DFT results

We ran r²SCAN+rVV10 on monoclinic Cu2CdSnTe3S in Cm and found that its stiffness coefficient c46 is -0.4 GPa.

We ran r²SCAN on rhombohedral Sc-Zr-Al compound Sc4ZrAl2 in R-3m and found that its molecular-field ordering temperature is 105 K, its Curie–Weiss temperature is 39 K and its magnon energy bandwidth is 233 meV.

When a (100)-oriented tetragonal Ti-Ta compound TiTa surface in P4/nmm (d_slab = 4.9 Å) is calculated with r²SCAN+SOC, the electron work function is 3.5 eV.

When triclinic Mo-Rh-Pt compound Mo3Rh2Pt2 in P-1 is calculated with r²SCAN, the volume per atom is 15 A^3/atom.